Computed values

r²SCAN predicts that Pa3AsN4 [P4/mmm] has a volume of the conventional unit cell (Z = 1) of 129.2 Å³ and a volume per atom of 16.15 Å³.
r²SCAN gives Re2Os4Ir3Be6 [I4/mmm] a volume of the conventional unit cell of 348.0 Å³ and a number of formula units Z of 2.
r²SCAN gives HfNi3Au2 [Cmc21] a volume of the conventional unit cell (Z = 4) of 341.3 Å³.
PET-MAD-S 1.6+D3(BJ) (machine-learned potential) gives As2O3 [P21/m] a volume of the conventional unit cell (Z = 4) of 320.9 Å³.
r2SCAN+rVV10 gives Ba4Zr3O10 [I4/mmm] a volume of the conventional unit cell of 530.4 Å³, a number of atoms in the cell of 34 and a volume per atom of 15.60 Å³.
r2SCAN+rVV10 predicts that Zr3TaSe8 [R-3m] has a volume of the conventional unit cell (hexagonal axes, 36 atoms) of 907.8 Å³ and a volume per atom of 25.22 Å³.
rVV10 gives solid hydrogen peroxide (HO) a volume of the conventional unit cell of 121.6 Å³ and a number of formula units Z of 8.
optB86b-vdW gives PdSeI [P42/mmc] a volume of the conventional unit cell (12 atoms) of 318.6 Å³.